First-principles data

- Ga3AlN3As (Pm): HISS+SOC cell volume (Z = 1) 106.1 Å³, volume per atom 13.26 Å³
- KCoCl4 (C2/c): r2SCAN+rVV10 volume of the unit cell (Z = 4) 595.2 Å³
- Li2Sr3Ge3 (Cmcm): r2SCAN+rVV10 unit cell volume 801.0 Å³, number of formula units Z 4, volume per atom 25.03 Å³
- beta′-AgZn (Pm-3m, no. 221): WC unit-cell volume (2 atoms) 30.49 Å³
- Ba2Nb5O9 (P4/mmm, no. 123): PET-OMat-S (machine-learned potential) unit-cell volume (16 atoms) 221.7 Å³, volume per atom 13.86 Å³
- Co4HfV3 (Im-3m, no. 229): r2SCAN-L volume of the conventional unit cell 209.4 Å³, number of atoms in the cell 16
- GeHfO3 (Pm-3m, no. 221): rev-vdW-DF2+U volume of the conventional unit cell (5 atoms) 67.81 Å³, volume per atom 13.56 Å³
- TaVO5 (I4mm, no. 107): WC cell volume V 237.5 Å³, number of atoms in the cell 14, volume per atom 16.96 Å³
- ZrTi2Co6Sn3 (Immm): DFT-PBEsol unit cell volume (Z = 2) 336.4 Å³, volume per atom 14.02 Å³
- LaAuSi (Pmma): DFT-PBEsol unit cell volume 135.5 Å³, number of formula units Z 2
- PdNi3Si4 (Pm, no. 6): MACE-MPA-0 (machine-learned potential) cell volume V 102.1 Å³, number of atoms in the cell 8
- Ti5W4Al (P4/mmm, no. 123): DFT-r2SCAN cell volume V 159.6 Å³, number of formula units Z 1, volume per atom 15.96 Å³
- Mn4Fe2Ga3 (C2/m, no. 12): DFT-r2SCAN unit cell volume (Z = 4) 471.2 Å³
- Sr3Ni2In3 (C2/m, no. 12): DFT-r2SCAN unit cell volume 434.4 Å³, number of atoms in the cell 16
- LaBiO3 (C2/m, no. 12): DFT-r2SCAN cell volume (20 atoms) 364.6 Å³
- Nb3AlC2 (P6_3/mmc, no. 194): revPBE unit cell volume (12 atoms) 164.1 Å³
- Ba7Ge6 (Pnma, no. 62): DFT-r2SCAN cell volume V (52 atoms) 1833 Å³, volume per atom 35.25 Å³
- LaBiCl6 (C2/m): r2SCAN+rVV10 cell volume 495.5 Å³, number of atoms in the cell 16, volume per atom 30.97 Å³
- hexagonal diamond elemental silicon: DFT-PBEsol cell volume V 80.13 Å³, number of atoms in the cell 4, volume per atom 20.03 Å³
- CsCl-type InRh (Pm-3m, no. 221): DFT-PBE unit-cell volume (Z = 1) 34.32 Å³
- SrAu2Al (R-3m, no. 166): optB88-vdW unit cell volume (hexagonal axes) 287.0 Å³, number of formula units Z 3
- Li2ScBiS4 (C2/m, no. 12): DFT-PBEsol conventional cell volume 306.1 Å³, number of formula units Z 2, volume per atom 19.13 Å³
- TiNbWAl5 (P4/mmm, no. 123): revTPSS conventional cell volume (Z = 1) 125.4 Å³
- α-titanium(II) oxide: SCAN volume of the unit cell (Z = 10) 214.0 Å³, volume per atom 10.70 Å³